First-principles data

Mo2ZnN [P63mc, #186] | r2SCAN | density 8.92 g cm⁻³ | atomisation energy per atom 4.58 eV per atom | density of states at the Fermi level 0.56 per eV per atom
RbMg2As2H [I4mm, #107] | r2SCAN | density 3.27 g cm⁻³ | energy relative to competing phases 12 meV atom⁻¹
SnHfO2S [P4/mmm, #123] | r2SCAN | density 7.019 g cm⁻³ | average nearest-neighbor distance ⟨dNN⟩ 2.312 Å | lattice parameter a 4.068 Å | lattice parameter c 5.164 Å | average distance from the Sn site to its 12 nearest neighbors 3.150 Å
LiFeAs [Pnma, #62] | PBE | density 5.29 g cm⁻³ | energy relative to competing phases 75 meV atom⁻¹ | atomisation energy per atom 3.55 eV per atom | density of states at the Fermi level 0.72 per eV per atom
Cs2RbBiCl6 [P21/c, #14] | r²SCAN+rVV10 | density 3.55 g cm⁻³ | atomisation energy per atom 3.23 eV per atom
Ra3CoO5 [I4/mcm, #140] | r²SCAN+U | density 8.10 g cm⁻³ | energy relative to competing phases -64 meV atom⁻¹
YMnPO [R-3m, #166] | r2SCAN | density 4.78 g cm⁻³ | atomisation energy per atom 5.56 eV per atom
SnSe [P-3m1] | r²SCAN+rVV10 | density 5.41 g cm⁻³ | energy relative to competing phases 104 meV atom⁻¹ | atomisation energy per atom 3.46 eV per atom | density of states at the Fermi level 0.08 per eV per atom [observed: SnSe (Pnma): density 6.179 g/cm³, cohesive energy 619 kJ/mol (heats of formation)]
Ti7Pt2B10 [Cmmm, #65] | PBE | density 7.23 g cm⁻³ | energy relative to competing phases 35 meV atom⁻¹ | atomisation energy per atom 6.82 eV per atom | density of states at the Fermi level 0.37 per eV per atom
Sc6N2H7 [P-31m, #162] | r2SCAN | density 3.38 g cm⁻³ | energy relative to competing phases 35 meV atom⁻¹ | atomisation energy per atom 4.42 eV per atom | density of states at the Fermi level 0.23 per eV per atom
β-cristobalite SiO2 [Fd-3m, #227] | r2SCAN | density 1.97 g cm⁻³ | energy relative to competing phases 25 meV atom⁻¹ | atomisation energy per atom 6.45 eV per atom [observed: density 2.2 g/cm³ (β-cristobalite); SiO2 (α-quartz, P3121): cohesive energy 6.41 eV per atom]
NiTi3Te6 [P-31c, #163] | r2SCAN | density 6.53 g cm⁻³ | energy relative to competing phases 63 meV atom⁻¹ | atomisation energy per atom 3.93 eV per atom | density of states at the Fermi level 0.46 per eV per atom
ZrTaNbB4 [Imm2] | PBE | density 8.88 g cm⁻³ | energy relative to competing phases 20 meV atom⁻¹ | atomisation energy per atom 7.50 eV per atom | density of states at the Fermi level 0.15 per eV per atom
Rb2VRu3As4 [P42/mcm], no spin | r²SCAN+rVV10 | density 6.19 g cm⁻³ | atomisation energy per atom 4.31 eV per atom | density of states at the Fermi level 0.915 per eV per atom
La2N [R-3m, #166] | r2SCAN | density 6.07 g cm⁻³ | atomisation energy per atom 5.23 eV per atom | density of states at the Fermi level 0.479 per eV per atom
NaCo2VO6 [Cm] | r²SCAN+U | density 4.09 g cm⁻³ | energy relative to competing phases 129 meV atom⁻¹